Simulation summary

Within HSE06 hybrid DFT, francium hafnium sulfide (Fr₂HfS₃) [Cmcm, No. 63] is found to have a theoretical E_gap of 2.99 eV. SrPd₂Sn₃ intermetallic [C2/m, No. 12] was studied in r2SCAN meta-GGA, where its DOS at the Fermi level equals 0.33 per eV per atom.